Simulation summary

Ga2 Sb1 Se4 in P4/nnc, vacant Sb site, in the growth limit that most favours this defect; r2SCAN+rVV10 with HSE06 band edges; ΔH_f (E_F = E_VBM + E_g/2) 0.99 eV
RhGa/CdSe(0001) stack; DFT-r2SCAN; specific interface energy γ_i 0.92 J/m^2
Ga2 Gd1 Ir2 in I4/mmm, uniaxial [001] strain of -2%; DFT-PBEsol; lowest zone-center optical phonon frequency (negative if imaginary) 82.37 cm-1
YNiAl4 in Cmcm, (100) surface, ending in YNiAl4 over YNiAl4; DFT-r2SCAN; tensile surface stress τ averaged over in-plane directions 2.0 N/m
Ca1 Cd1 Co1 F6 in P-31c; DFT-HSE06; calculated direct gap E_g^dir 4.40 eV
gamma-orthorhombic boron; DFT-r2SCAN; electron effective mass along the c axis 0.25 m₀; electron effective mass along b 1.1 m₀; electron effective mass along [100] 1.3 m₀ [observed: B (β-rhombohedral, R-3m): electron mass 4.5 m_e]
Ag1 Cr1 Hf1 S4 in P2/m; DFT-HSE06; calculated electronic band gap 1.68 eV
N4 Nb1 Ti4 in I4/m; DFT-r2SCAN; Ti-3d N(E_F) per eV per Ti atom 0.63; Nb-4d N(E_F) per eV per Nb atom 0.88; N-2p N(E_F) per eV per N atom 0.085